Task: estimate the r2SCAN+U shifted to the HSE06 gap result for Co3 O16 P4 V1 (#6).
Answer: refractive index n at 37° from [100] (λ = 589 nm) 2.16, RI at 589 nm (along b) 2.23 and refractive index (589 nm, 38° from c) 2.34

Q: What does r2SCAN shifted to the HSE06 gap give for Li3Ge3P7 (P21/m)?
A: The n(589 nm, E ⊥ ab) is 3.18, the refractive index na at 589 nm is 3.54 and the RI at 589 nm (along b) is 3.57.

Q: What does r2SCAN shifted to the HSE06 gap give for Al6 Ge5 (#167)?
A: The refractive index for 589 nm light polarised normal to the c axis is 6.54 and the refractive index along the c axis at 589 nm is 6.77.

Task: estimate the r2SCAN+rVV10 shifted to the HSE06 gap result for Ag1 Cs1 K2 O1 (#123).
Answer: refractive index for 589 nm light polarised normal to the c axis 2.32 and refractive index along the c axis at 589 nm 2.43